Calculated properties

Within r2SCAN, ordered Li2Ge1.5Si0.5O5 (No. 1) is found to have a B/G of 1.78, a longitudinal sound velocity vL of 5.77 km s⁻¹, a transverse elastic wave velocity vt of 3.27 km s⁻¹, a vm of 3.64 km s⁻¹, a T_Debye of 468 K and a κ_min of 1.3 W/m·K.
Within r2SCAN, Y6In2Al (No. 189) (remark: metallic, and in good metals electrons carry most of the heat) is found to have a B/G of 2.15, a longitudinal sound velocity vL of 4.17 km s⁻¹, a transverse elastic wave velocity vt of 2.24 km s⁻¹, a vm of 2.50 km s⁻¹, a T_Debye of 242 K and a κ_min of 0.51 W/m·K.